InPuBr4 [C2/c, monoclinic]
functional: r²SCAN+U
magnetic moment: 5.00 μB per formula unit

K2PbSnBr2Cl4 [P1, triclinic]
functional: r²SCAN+rVV10
magnetic moment: 0.00 μB per formula unit

Cs2S2O6 [P63mc]
functional: r²SCAN
magnetic moment: 0.00 μB per formula unit

Ca3Y2Sb4 [I4/mmm, tetragonal]
functional: r²SCAN
magnetic moment: 0.00 μB per formula unit

Ti2GeO6 [C2, monoclinic]
functional: HSE06
net moment: 0.00 μB/formula unit

ScMn5Ga7 [Imm2, orthorhombic]
functional: r²SCAN
total spin moment: 0.00 μB per formula unit

LaMnSi2 [Cmcm, orthorhombic]
functional: r²SCAN
magnetic moment: 0.00 μB per formula unit

CuP2 [P21/c]
functional: r²SCAN
total magnetic moment: 0.00 μB/formula unit

Ba4CrTaO8 [Cmmm]
functional: r²SCAN
net magnetic moment: 0.00 μB per formula unit

Fe2AsTe [P63/mmc, hexagonal]
functional: HSE06
remark: another spin order may be lower
magnetic moment: 4.46 μB/formula unit

CaZn2Ga2 [I4/mmm]
functional: r²SCAN
total magnetic moment: 0.00 μB/formula unit

ThMn2Si2 [I4/mmm, tetragonal]
functional: PBE
total spin moment: 0.00 μB per formula unit